Computed values

Calculations on orthorhombic NbTaRb2O6 (space group Amm2, no. 38) with SOGGA yield an electron effective mass of 0.47 m_0.